{"formula": "MgGeO3", "sg": "Pmma", "xc": "rev-vdW-DF2", "transverse speed of sound in a polycrystal [km/s]": 3.006, "elastic Debye temperature [K]": 441.3, "expt.": "MgGeO3 (ilmenite structure, R-3): transverse speed of sound = 4.21 km/s (polycrystal)"}